Computed values

Crystal	Symmetry	Method	Energetic preference for ferromagnetism over the lowest-lying alternative ordering [meV per magnetic atom]
KCaGd2Y3O5Cl6	Cm	r2SCAN	-33.6
monoclinic VRb2Se3	C2/m	r2SCAN+rVV10	-90.6